According to r²SCAN+rVV10, melt-quenched amorphous Al24.4Hf14.9O49.2N11.5 (remark: a learned potential made the glass) has a constant-volume specific heat (harmonic approximation, 500 K) of 0.500 J g⁻¹ K⁻¹ and a constant-volume specific heat (harmonic approximation, 600 K) of 0.522 J g⁻¹ K⁻¹. At the r²SCAN+rVV10 level, the Mössbauer hyperfine parameters of 121Sb in BiPdSb (space group Pmn2_1) shows a Sb isomer shift δ (vs. InSb) of -1.10 mm/s, a signed quadrupole coupling constant (QCC) of Sb of -2.92 mm/s, an electric field gradient (EFG) Vzz at antimony nuclei of 6.67 ×10²¹ V/m² and an asymmetry parameter of the electric field gradient at Sb of 0.37. According to r²SCAN+U+rVV10, Cl6MnTl2 (space group Fm-3m) has a DOS-weighted average of E − E_VBM over occupied Cl 3p states of -1.91 eV. At the r²SCAN+rVV10 level, a Be(0001)/Re(0001) junction shows an ideal work of separation of 4.83 J/m2, a closest atomic contact across the interface of 2.15 Å and a work function of Be minus that of Re of 0.32 eV. At the HSE06 hybrid DFT level, Ca2CoO3 (space group Immm) shows a calculated smallest direct band-gap energy Eg,dir of 2.99 eV. According to r2SCAN meta-GGA, CoFe4Ni (space group C2/m) has an elastic constant C44 of 104 GPa, an elastic constant C55 of 94.7 GPa, an elastic constant C66 of 119 GPa, an elastic constant C15 of -31.9 GPa, an elastic constant C25 of -5.7 GPa and an elastic constant C35 of 30.9 GPa. According to rVV10, Se4TeZr (space group C2/m) has a minimum optical phonon frequency ω_min at the Γ point (imaginary modes negative) of 29.98 1/cm. According to r2SCAN meta-GGA, As6CoRh (space group C2/m) has a B/G of 1.41, a longitudinal wave speed cL of 5.91 km s⁻¹, a vt of 3.57 km s⁻¹, a vm of 3.95 km s⁻¹, a Debye temp. of 447 K and a κL,min of 1.0 W m⁻¹ K⁻¹. According to r2SCAN meta-GGA, AsNi8Si2 (space group Immm) has a heat of formation of -0.33 eV/atom. At the r2SCAN meta-GGA level, In3Pt2Y2 (space group C2/m) shows a density of states at the Fermi level with spin-orbit coupling of 0.71 per eV per atom. According to r²SCAN+rVV10 with HSE06 band edges, the Co2FeAl(111)/MoSe2(0001) interface (remark: this method failed a lab check: a barrier's change between two metals on one substrate) has an n-type Schottky barrier height of 0.57 eV and a p-type Schottky barrier height of 0.83 eV. According to r2SCAN meta-GGA, Ba9La3Mg5Nb7O36 (space group Pmm2) has a ⟨q_Bader⟩(Ba) of 1.58 e, a ⟨q_Bader⟩(La) of 2.17 e, a ⟨q_Bader⟩(Mg) of 1.76 e, a ⟨q_Bader⟩(Nb) of 2.82 e and a ⟨q_Bader⟩(O) of -1.37 e. At the r²SCAN+rVV10 with HSE06 band edges level, N on S's site in HgIn4P4S (space group R3m) (in the growth that favours it most) shows a defect formation energy E^f for a mid-gap Fermi level of 3.12 eV. According to r2SCAN meta-GGA, alpha-Si3N4 (space group P31c) has a maximum TSM electromechanical coupling k² of 0.1 %, a maximum e31,f of a clamped film of 0.10 C m⁻² and a largest piezoelectric energy harvesting (PEH) figure of merit of 0.2 GPa. According to r²SCAN+U, CeHO5S (space group P2_1/c) has a heat of formation of -2.38 eV/atom. At the r2SCAN meta-GGA level, AsHfRh (space group Pnma) (remark: metallic, and in good metals electrons carry most of the heat) shows a B/G of 2.29, a longitudinal wave speed cL of 5.04 km s⁻¹, a vt of 2.65 km s⁻¹, a vm of 2.96 km s⁻¹, a Debye temp. of 349 K and a κL,min of 0.90 W m⁻¹ K⁻¹.